First-principles data

Crystal	Space group	Functional	Result
Ca5Si2	Pbam	r²SCAN	cell volume (14 atoms) 418.7 Å³; volume per atom 29.91 Å³
tetraberyllium boride	P4/nmm	LDA	cell volume 75.20 Å³; number of formula units Z 2
Nb6FeAl2	P-62m	GGA-PBEsol	cell volume (Z = 1) 148.5 Å³
Zr4NiSn	I422	GGA-PBEsol	cell volume (12 atoms) 240.8 Å³
ZrHgS2	R-3m	GGA-PBEsol	cell volume (hexagonal axes) 282.5 Å³; number of atoms in the cell 12
In12V3TcO28	Imm2	r²SCAN	cell volume 1065 Å³; number of atoms in the cell 88; volume per atom 12.10 Å³
LiSrLaMg3N4	C2/m	r²SCAN	cell volume (40 atoms) 560.4 Å³
W2Co3	Fdd2	r²SCAN	cell volume (Z = 8) 492.6 Å³